DFT-r2SCAN gives BaMnNiP2 (space group I-4m2) a d(log moment)/d(log volume) of 0.94 and a bulk modulus (K) of 67.7 GPa. DFT-r2SCAN gives Eu₃S₂F₄ (space group I4/mmm) a d(log moment)/d(log volume) of 0.10 and a bulk modulus (K) of 89.8 GPa. DFT-r2SCAN gives quadruple perovskite PrCu₃Ru₄O₁₂ (remark: 4f moments left out) a d(log moment)/d(log volume) of 1.06 and a bulk modulus (K) of 236 GPa. DFT-r2SCAN predicts that Ti₂FeRh (space group Fm3̄m) has a d(log moment)/d(log volume) of 2.90 and a bulk modulus (K) of 169 GPa. DFT-r2SCAN predicts that Sc₂MgCoC (space group P4/mmm) has a d(log moment)/d(log volume) of 2.63 and a bulk modulus (K) of 103 GPa. DFT-r2SCAN predicts that MgZrCu (space group I4mm) has a d(log moment)/d(log volume) of 0.58 and a bulk modulus (K) of 75.8 GPa. DFT-r2SCAN predicts that Mn₃Ta₂Se₈ (space group Pbam) has a d(log moment)/d(log volume) of 0.36 and a bulk modulus (K) of 21.0 GPa. r²SCAN+U gives Ca3Co2O7 (space group Cc) a d(log moment)/d(log volume) of 1.07 and a bulk modulus (K) of 131 GPa. DFT-r2SCAN gives MgCo₄Al₈ (space group I4/mmm) a d(log moment)/d(log volume) of 2.46 and a bulk modulus (K) of 133 GPa. r²SCAN+U gives Zn2CoF6 (space group C2/c) a d(log moment)/d(log volume) of 0.01 and a bulk modulus (K) of 65.2 GPa. DFT-r2SCAN gives EuCo2Si2 (space group I4/mmm) a d(log moment)/d(log volume) of 0.08 and a bulk modulus (K) of 107 GPa. r²SCAN+rVV10 predicts that Sr₂FeIr (space group R3m) has a d(log moment)/d(log volume) of 0.14 and a bulk modulus (K) of 26.1 GPa. DFT-r2SCAN gives VMnFeGa (space group F4̄3m) a d(log moment)/d(log volume) of 1.08. DFT-r2SCAN gives Sr₂MnPd₃Sb₄ (space group P4̄m2) a d(log moment)/d(log volume) of 0.39 and a bulk modulus (K) of 74.7 GPa.